First-principles data

Compound  Symmetry  Functional  K [GPa]  expt.
tetragonal perovskite SrHfO₃  -  r2SCAN meta-GGA  163  -
Ba₂InO₃Br  P4/nmm  r2SCAN meta-GGA  50  -
Ca₂Bi₂O₇  Imma  r2SCAN meta-GGA  121  -
BaMgF₄  Cmcm  r2SCAN meta-GGA  57  BaMgF4 (orthorhombic, Cmc21): bulk modulus = 60.65 GPa (293 K, adiabatic, Hill average of single-crystal constants, ultrasonic pulse)